[SCAN] KTlZn2P2 in P-3m1: unit-cell volume = 142.2 Å³, number of formula units Z = 1
[GGA-PBEsol] NiAgRh₃ in Cm, no. 8: cell volume V (Z = 2) = 135.9 Å³
[r²SCAN] Sn3Pb3S2Te4 in Pm: cell volume (Z = 1) = 378.5 Å³, volume per atom = 31.54 Å³
[r²SCAN] CaTcO4 in I41/a: volume of the conventional unit cell = 310.8 Å³, number of atoms in the cell = 24, volume per atom = 12.95 Å³
[GGA-PBEsol] PtNiCu₄Ga₄ in P4mm, no. 99: volume of the unit cell (Z = 1) = 131.0 Å³, volume per atom = 13.10 Å³
[GFN1-xTB (tight binding)] ordered MoS₁.₂₅Se₀.₇₅ in Pm, no. 6 (remark: doubtful: it relaxed to a cell whose proportions differ from the given one's by over 8%): unit cell volume (12 atoms) = 225.2 Å³
[rVV10] CH₂ClI in Pna2₁, no. 33: unit cell volume = 768.0 Å³, number of atoms in the cell = 40
[GGA-PBEsol] LuPaO₄ in I4₁/amd, no. 141: volume of the conventional unit cell (24 atoms) = 295.9 Å³